Computed values

Q: What does HSE06+D3 give for Cl6GaSb (space group P2_1/c, no. 14)?
A: The volume of the unit cell is 901.1 Å³, the number of atoms in the cell is 32 and the volume per atom is 28.16 Å³.

Q: What does DFT-r2SCAN give for Na2NiP2 (space group Cmcm, no. 63)?
A: The unit-cell volume (20 atoms) is 382.4 Å³.

Q: What does DFT-r2SCAN give for MgRbSb (space group P6_3/mmc, no. 194)?
A: The unit-cell volume (6 atoms) is 226.4 Å³.

Task: estimate the DFT-r2SCAN result for ordered Ge0.75Si0.25 (space group Imm2, no. 44).
Answer: unit cell volume 352.7 Å³ and number of atoms in the cell 16